First-principles data

Tutton's salt K₂Fe(SO₄)₂·6H₂O, (001) slab, top layer H (out of OH₂), then H, OH (out of OH₂), 2 O, H, K, SO₂H, O, H, FeO₂, H, O, SO₂H, K, H, 2 O, OH₂, H, H, OH₂ and 2 O, from the bulk band edges by DFT-HSE06 => E_vac − E_CBM 1.1 eV
trigonal AgSe₂Y (No. 164), (10-10) slab, 13.9 Å slab by DFT-HSE06 => E_vac − E_CBM 3.9 eV
tetragonal AlMnSi (No. 107), (110) slab, top layer AlMnSi, then AlMnSi, from the bulk band edges by DFT-HSE06 => E_vac − E_CBM 2.8 eV
tetragonal beryllium diphosphide (No. 92), (111) slab, top layer a half layer of Be, then BeP, from the bulk band edges by DFT-r2SCAN => E_vac − E_CBM 4.2 eV